{"formula": "ScGaAl2O6", "sg": "Pm", "xc": "DFT (PBEsol)", "unit cell volume [Å³]": 207.6, "number of formula units Z": 2}
{"formula": "monoclinic ordered Cd0.25Zn0.75O", "sg": "P21, no. 4", "xc": "r²SCAN+rVV10", "unit cell volume (16 atoms) [Å³]": 202.7}
{"formula": "KNbF6", "sg": "P42/mcm", "xc": "SevenNet-l3i5 (machine-learned potential)", "unit cell volume (16 atoms) [Å³]": 287.0, "volume per atom [Å³]": 17.94}
{"formula": "monoclinic Ca2 Ni3 O8", "sg": "C2/m, no. 12", "xc": "r²SCAN+U+rVV10", "unit cell volume (Z = 2) [Å³]": 284.4, "volume per atom [Å³]": 10.94}
{"formula": "orthorhombic Ag1 Al1 S1 Se1", "sg": "I212121, no. 24", "xc": "DFT (PBEsol)", "unit cell volume (16 atoms) [Å³]": 356.2}
{"formula": "hexagonal Ag1 B1 Pb1", "sg": "P63/mmc, no. 194", "xc": "DFT (PBEsol)", "unit cell volume [Å³]": 113.1, "number of atoms in the cell": 6}
{"formula": "rhombohedral Pb4 S2 Se3 Sn1", "sg": "R-3m, no. 166", "xc": "PBE0", "unit cell volume (hexagonal axes, Z = 3) [Å³]": 835.6}
{"formula": "monoclinic Mo1 N7 Ti4 Zr2", "sg": "C2/m, no. 12", "xc": "DFT (PBEsol)", "unit cell volume [Å³]": 283.9, "number of atoms in the cell": 28}